Computed values

| Formula | Space group | Theory | Remark | Result |
|---|---|---|---|---|
| barium difluoride (BaF<sub>2</sub>) | P4/nmm | HSE | - | unit cell volume (6 atoms) 110.4 Å³; volume per atom 18.39 Å³ |
| TiVGe<sub>4</sub> | F222 | PET-MAD-S 1.6 (machine-learned potential) | - | cell volume (Z = 4) 361.1 Å³; volume per atom 15.04 Å³ |
| Ga<sub>3</sub>B<sub>2</sub>P<sub>5</sub> | Imm2 | HSE | - | volume of the unit cell 329.2 Å³; number of atoms in the cell 20 |
| KNaPtAs2 | Cmcm | MACE-MPA-0 (machine-learned potential) | - | unit-cell volume (Z = 4) 511.6 Å³ |
| carbon dioxide (CO<sub>2</sub>) | R-3c | MACE-MPA-0+D3(BJ) (machine-learned potential) | - | volume of the conventional unit cell (hexagonal axes, 72 atoms) 1169 Å³ |
| In<sub>2</sub>B<sub>2</sub>P<sub>3</sub>As | Pmm2 | GGA-PBEsol | - | cell volume V (8 atoms) 144.9 Å³ |
| NdCoGe | P4/nmm | r²SCAN | - | volume of the unit cell (Z = 2) 120.8 Å³ |
| cubic perovskite potassium trifluoronickelate | - | r²SCAN | - | unit cell volume (5 atoms) 64.33 Å³ |
| VNbO<sub>5</sub> | P4/nmm | DFT-LDA | doubtful: it relaxed to a cell whose proportions differ from the given one's by over 8% | volume of the unit cell (14 atoms) 174.9 Å³ |
| ordered Ga<sub>0.5</sub>Al<sub>0.5</sub> | R-3m | PBE+D3(BJ) | - | cell volume (hexagonal axes, 6 atoms) 99.33 Å³; volume per atom 16.55 Å³ |
| ScCuGa<sub>2</sub> | Cmcm | r²SCAN | - | conventional cell volume (16 atoms) 262.4 Å³ |
| Ca<sub>2</sub>SeS | P4/mmm | PET-OMAD-S (machine-learned potential) | - | unit cell volume 95.20 Å³; number of formula units Z 1 |
| Pb2CdSSe2 | C2 | MS-PBEl | - | conventional cell volume 319.1 Å³; number of formula units Z 2; volume per atom 26.59 Å³ |
| In4PAs3 | Pmm2 | GFN1-xTB (tight binding) | - | volume of the conventional unit cell 221.3 Å³; number of atoms in the cell 8 |
| Y<sub>3</sub>InN<sub>4</sub> | I4/mmm | GGA-PBEsol | - | conventional cell volume 223.3 Å³; number of formula units Z 2 |
| CsAuNpS3 | Cmcm | r²SCAN+rVV10 | - | unit cell volume 643.9 Å³; number of atoms in the cell 24 |
| MgMnCu<sub>4</sub>Zn<sub>2</sub> | P4/mmm | PET-OMat-S (machine-learned potential) | - | cell volume V (8 atoms) 107.5 Å³ |
| CdAsP | I212121 | PET-OMat-S+D3(BJ) (machine-learned potential) | - | unit cell volume 278.7 Å³; number of formula units Z 4; volume per atom 23.23 Å³ |
| Rb2SiAs2 | Ibam | r²SCAN+rVV10 | - | unit cell volume (Z = 4) 633.2 Å³; volume per atom 31.66 Å³ |
| In<sub>3</sub>PAs<sub>2</sub> | I-4m2 | PW91 | - | volume of the unit cell (Z = 2) 339.1 Å³ |
| VW<sub>8</sub>Mo<sub>4</sub> | R-3m | r²SCAN | - | unit cell volume (hexagonal axes, Z = 3) 608.9 Å³ |
| Na<sub>3</sub>VB<sub>6</sub>O<sub>13</sub> | P2<sub>1</sub>2<sub>1</sub>2<sub>1</sub> | PBE0 | it relaxed far from the starting structure | cell volume (92 atoms) 1001 Å³; volume per atom 10.88 Å³ |
| calcite-type iron(II) carbonate | - | PBE+D3 | D3 may have made this false | unit cell volume (hexagonal axes) 290.7 Å³; number of formula units Z 6 |
| Ca<sub>2</sub>MnZrO<sub>6</sub> | P2<sub>1</sub>/c | r²SCAN+U | - | unit cell volume 232.0 Å³; number of formula units Z 2 |